Simulation summary

Within r²SCAN, BeNi2Si2 in P3m1 is found to have a cell volume per atom of 11.3 Å³/atom. Within rigid-ion Morse (force field), BaTiO3 in Amm2 (-2.4% biaxial strain in the (001) plane) (remark: doubtful) is found to have a strain energy of 16.89 meV per atom and a mean in-plane stress (negative in compression) of -9.133 GPa. K2MoO4 in C2/m was studied in r²SCAN, where its electronic part of the relative permittivity (εel) equals 2.65. Tl2HgGeTe4 in I-42m was studied in r²SCAN+rVV10, where its enthalpy of formation equals -0.24 eV per atom. Within linear response in PBEsol, KCu2S2 in I4/mmm is found to have an EPC constant λ of 0.25. TaScC2 in P63/mmc was studied in PET-MAD-S 1.6 (machine-learned potential), where its C44 equals 104.6 GPa. Within r²SCAN, Li2HfMoO4 in I-4m2 is found to have a mass per unit volume of 7.59 g/cm3, an E_compound − E_competing phases of 258 meV per atom, an energy of cohesion of 5.73 eV per atom and a DOS at EF of 0.15 per eV per atom. SnSi3 in Fmm2 (ε_biax = +1% in the (001) plane) was studied in optB88-vdW, where its strain energy equals 1.863 meV per atom and its mean in-plane stress (negative in compression) equals 1.179 GPa.